DFT results

Within r2SCAN meta-GGA, Mn$_{5}$GeSi$_{2}$ (Amm2, #38) is found to have a plasma frequency ω$_{p}$ of 3.08 eV, a Fermi velocity v$_{F}$ (rms) of 3.85 ×10⁵ m/s, an electrical resistivity times electron MFP of 22.6 ×10⁻¹⁶ Ω m², a smallest principal plasma frequency of 2.74 eV, a plasma frequency along the direction where it is highest of 3.65 eV and a resistivity × MFP along the best axis of 15.9 ×10⁻¹⁶ Ω m².
Cu$_{2}$CdSnSe$_{2}$S$_{2}$ (Fmm2, #42) was studied in r2SCAN meta-GGA, where its magnitude of C$_{Q}$(S) equals 16.5 MHz and its max. NQR freq. (S) equals 8.23 MHz.
TlVO$_{3}$ (Pbcm, #57) was studied in r2SCAN meta-GGA, where its average volume per atom equals 17 A^3/atom.
Within GGA-PBEsol, the neutral point defect $\mathrm{V_{Ga}}$ in TiGaF$_{6}$ (R$\bar{3}$, #148) (relative to the pure elements, supercell of 32 atoms) is found to have a ΔE$_{f}$ of 0.2 eV.
Within rVV10, NbWMoS$_{6}$ (P3m1, #156) (under uniaxial strain of -1.5% in the [11$\bar{2}$0] direction) is found to have a D(E) averaged from about 0.2 eV below to about 0.2 eV above E$_{F}$ of 0.312 states/eV per atom, a total energy per atom referenced to zero strain of 2.460 meV atom⁻¹ and a uniaxial stress (tension positive) of -2.832 GPa.
Within HSE06 hybrid DFT, Mg substituting for Si (site 2 of 7) in Si7C (Pm) (1 in 28) is found to have a D(E) averaged from about 0.4 eV below to about 0.4 eV above E$_{F}$ of 0.088 states/eV per atom.
Within r2SCAN meta-GGA, Zr$_{2}$Pt$_{2}$GaSb (I$\bar{4}$2d, #122) is found to have a hull distance of 0.0 meV atom⁻¹, an E$_{coh}$ of 5.83 eV/atom, a calculated density of 10.2 g/cm³ and a formation enthalpy with spin-orbit coupling of -1.135 eV/atom.
La3BiO3 (C2/m) was studied in r2SCAN0, where its computed widest gap in the density of states around E$_{F}$ equals 1.983 eV and its computed highest occupied to lowest unoccupied eigenvalue gap equals 1.983 eV.
ScMn$_{2}$Pt$_{9}$ (P4/mmm, #123) was studied in r2SCAN meta-GGA, where its magnetic moment per atom equals 0.8 μB per atom.
Co$_{3}$Al$_{3}$Si$_{4}$ (Im$\bar{3}$m, #229) was studied in r2SCAN meta-GGA, where its EPC constant λ equals 0.31, its relative contribution of the three lowest phonon branches to λ equals 22 %, its superconducting critical temperature T$_{c}$ equals 0.00 K, its T$_{c}$ (anisotropic) equals 0.00 K, its phonon-enhanced Sommerfeld coefficient equals 7.5 mJ/(K² mol of formula units) and its N_↑(E$_{F}$) + N_↓(E$_{F}$) equals 0.24 per eV per atom.
Within at 0 K, the Pockels tensor, KGeTaO5 (C2/c) is found to have a max. clamped EO coefficient r$_{ij}$ of 0.00 pm/V, a largest clamped electro-optic figure of merit n³r/ε with ε along the field of 0.00 pm/V and a constant-strain EO figure of merit n³r in the most favorable direction of 0.0 pm/V.
Within HSE06 hybrid DFT, Ag$_{2}$UO$_{4}$ (I4/mmm, #139) (remark: without LO-TO splitting) is found to have a highest phonon wavenumber at q = 0 (without LO–TO splitting) of 758 cm⁻¹.
the rhombohedral NiTiO$_{3}$ (0001)/cubic InP (111)B interface was studied in r2SCAN+rVV10 with HSE06 band edges, where its valence band offset E$_{v}$(NiTiO$_{3}$) − E$_{v}$(InP) equals -1.51 eV and its conduction band offset E$_{c}$(NiTiO$_{3}$) − E$_{c}$(InP) equals 1.27 eV.
Within r2SCAN with HSE06 band edges, Y on W's site in YWN3 (C2/c) is found to have an E$_{ZPL}$ (hole capture, initial charge +1) of 1.74 eV, a relaxation energy for hole capture in charge state +1 of 0.67 eV, an avg. phonon energy (h⁺ capture at q = +1) of 113 meV, a classical hole capture barrier (q = +1) of 0.42 eV, an E$_{em}$ (radiative h⁺ capture, initial charge +1) of 1.07 eV and an emission bandwidth at room temperature for hole capture by a center of charge +1 of 0.66 eV.
Mn$_{4}$Pt$_{15}$Ga (P4/mmm, #123) was studied in r2SCAN meta-GGA, where its 4p-projected electron count per Ga site in the occupied bands equals 2.2 and its barycentre of the filled part of the Ga 4p band referenced to the Fermi energy equals -5.00 eV.
Eu$_{2}$W$_{3}$O$_{12}$ (C2/c, #15) was studied in PBEsol+U (remark: on the crystal relaxed again in that, with a U of 8.8 eV on Eu and 6.2 eV on W), where its static dielectric constant ε$_{0}$ equals 12.
Within r2SCAN+rVV10 with HSE06 band edges, the point defect $\mathrm{V_{Be}}$ in CdBeTe$_{2}$ (I$\bar{4}$2d, #122) (remark: further charges may be stable) is found to have a charge-state transition level (2+/+) referenced to the VBM of 0.10 eV, a charge-state transition level (2+/+) under the CBM of 2.63 eV, a charge-state transition level (+/−) referenced to the VBM of 0.19 eV, a charge-state transition level (+/−) under the CBM of 2.54 eV, a charge-state transition level (−/2−) referenced to the VBM of 0.62 eV and a charge-state transition level (−/2−) under the CBM of 2.11 eV.
Al on Mg's site in MgGeTe2 (R-3m) (in the growth that favours it most) was studied in r2SCAN+rVV10 with HSE06 band edges (remark: further charges may be stable), where its formation energy at the VBM for charge state +1 equals 0.20 eV and its formation energy at the VBM for charge state -1 equals 0.97 eV.
MnH2Se2O8 (P2_1/c) was studied in r2SCAN+U, where its VB1–VB2 splitting in the spin channel of the VBM equals 0.00 eV.
Within r2SCAN meta-GGA, BaB$_{2}$Se$_{4}$ (I4/m, #87) is found to have a shear modulus μ of 8.6 GPa, an elastic modulus of 23.3 GPa, a Poisson's ratio (μ) of 0.36, a calculated density of 4.68 g/cm³, an inverse volume compressibility of 26.6 GPa and a Ranganathan–Ostoja-Starzewski anisotropy index of 29.
The point defect $\mathrm{V_{N}}$ in B1 AlN was studied in DD-RSH-CAM, where its charge-state transition level (3+/2+) referenced to the VBM equals 1.15 eV, its charge-state transition level (3+/2+) under the CBM equals 5.63 eV, its charge-state transition level (2+/+) referenced to the VBM equals 1.63 eV, its charge-state transition level (2+/+) under the CBM equals 5.14 eV, its charge-state transition level (+/0) referenced to the VBM equals 5.21 eV and its charge-state transition level (+/0) under the CBM equals 1.56 eV.
Sr2CuO2I2 (I4/mmm) (at 300 K) was studied in r2SCAN+rVV10, where its median speed of heat-carrying phonons along the highest-κ direction equals 1.8 km/s and its median lifetime of phonons carrying heat along the best-conducting direction equals 9.2 ps.
Within r2SCAN+U, Tb$_{2}$NiMnO$_{6}$ (P2$_{1}$/c, #14) is found to have a gravimetric heat capacity at constant volume (298 K) of 0.365 J/(g K).
CsK$_{2}$Ca$_{2}$Cl$_{7}$ (I4/mmm, #139) was studied in r2SCAN+rVV10, where its average Bader volume of Cs equals 38.4 Å3, its average Bader volume of K equals 23.9 Å3, its average Bader volume of Ca equals 12.4 Å3 and its average Bader volume of Cl equals 35.8 Å3.
Gd$_{3}$CdAlS$_{7}$ (P6$_{3}$, #173) (calculated at 600 K) was studied in r2SCAN meta-GGA, where its 3rd-order/2nd-order force ratio in percent for thermal displacements with classical statistics equals 25, its percentage contribution of four-phonon processes to the scattering of heat-carrying phonons equals 11 and its wave-like tunneling share of κ$_{L}$ in percent equals 34.
FeCoAl$_{12}$ (Amm2, #38) was studied in r2SCAN meta-GGA, where its vibrational Helmholtz energy A$_{vib}$ at 50 K equals 47 meV atom⁻¹, its vibrational Helmholtz energy A$_{vib}$ at 100 K equals 45 meV atom⁻¹, its vibrational Helmholtz energy A$_{vib}$ at 200 K equals 34 meV atom⁻¹, its vibrational Helmholtz energy A$_{vib}$ at 298 K equals 14 meV atom⁻¹, its vibrational Helmholtz energy A$_{vib}$ at 600 K equals -89 meV atom⁻¹ and its vibrational Helmholtz energy A$_{vib}$ at 1000 K equals -283 meV atom⁻¹.
Within r2SCAN meta-GGA, the neutral point defect $\mathrm{V_{Tl}}$ in TlBa$_{2}$YCu$_{2}$O$_{7}$ (P4/mmm, #123) (at the Tl-rich extreme) (remark: Another defect let the crystal relax to a form that is 11 meV per atom lower, so the crystal is unstable at 0 K, and these numbers are for the undistorted form) is found to have a defect formation energy (no ionic relaxation) of 5.89 eV.
BaDyFe$_{2}$O$_{5}$ (Pmma, #51) was studied in HSE06 hybrid DFT (remark: 4f moments left out), where its size of the largest magnetic moment inside any iron atomic sphere equals 3.79 μB and its size of the largest magnetic moment inside any oxygen atomic sphere equals 0.14 μB.
Within r2SCAN meta-GGA, Ti$_{3}$Ir$_{2}$CuGa$_{2}$Al (Amm2, #38) is found to have a D(E) averaged from about 0.2 eV below to about 0.2 eV above E$_{F}$ of 0.395 states/eV per atom.
Within r2SCAN meta-GGA, a (210) slab of NaZn$_{9}$Ga$_{2}$ (I4$_{1}$/amd, #141) is found to have an E$_{surf}$ of 0.7 J m⁻².
Within r2SCAN meta-GGA, Mg2Ga6Al (Amm2) is found to have an electric field gradient (EFG) V$_{zz}$ at magnesium nuclei of 0.14 ×10²¹ V/m², an EFG asymmetry parameter η at the Mg site of 0.15, a magnitude of C$_{Q}$(Mg) of 0.668 MHz, a max. NQR freq. (Mg) of 0.199 MHz, an electric field gradient (EFG) V$_{zz}$ at aluminum nuclei of -0.58 ×10²¹ V/m² and an EFG asymmetry parameter η at the Al site of 0.31.
Mn2N (P63/mmc) was studied in HSE06 hybrid DFT, where its frequency of the lowest Γ-point optical mode (negative values denote imaginary frequencies) equals 168.7 cm⁻¹.